Simulation summary

r²SCAN gives Ba2FeF6 (I4/mmm) (no spin) an E − EFM (reference started ferromagnetic) of 1563 meV per Fe atom.